First-principles data

r²SCAN+U and HSE06 run on NaLaCoWO6 (P21, monoclinic) (remark: signs depend on the cell's orientation) finished: piezoelectric strain coefficient (d14) = -1.5 pC/N, piezoelectric strain coefficient (d16) = -1.2 pC/N, piezoelectric strain coefficient (d21) = 1.8 pC/N, piezoelectric strain coefficient (d22) = -2.6 pC/N, piezoelectric strain coefficient (d23) = -2.9 pC/N, piezoelectric strain coefficient (d25) = 1.8 pC/N
r2SCAN run on BaTeF6 (Fdd2, orthorhombic) (remark: signs depend on the cell's orientation) finished: piezoelectric strain coefficient (d15) = 7.9 pC/N, piezoelectric strain coefficient (d24) = -1.4 pC/N, piezoelectric strain coefficient (d31) = -1.3 pC/N, piezoelectric strain coefficient (d32) = -1.9 pC/N, piezoelectric strain coefficient (d33) = 18.4 pC/N
r2SCAN run on CdGeAsP (Cc, monoclinic) (remark: signs depend on the cell's orientation) finished: piezoelectric strain coefficient (d11) = -0.7 pC/N, piezoelectric strain coefficient (d12) = 0.0 pC/N, piezoelectric strain coefficient (d13) = 0.3 pC/N, piezoelectric strain coefficient (d15) = -2.0 pC/N, piezoelectric strain coefficient (d24) = 2.2 pC/N, piezoelectric strain coefficient (d26) = 1.5 pC/N
r2SCAN run on Zn3Ti2O7 (Cmc21) (remark: signs depend on the cell's orientation) finished: piezoelectric strain coefficient (d15) = 8.2 pC/N, piezoelectric strain coefficient (d24) = 65.5 pC/N, piezoelectric strain coefficient (d31) = -14.3 pC/N, piezoelectric strain coefficient (d32) = 12.0 pC/N, piezoelectric strain coefficient (d33) = 22.9 pC/N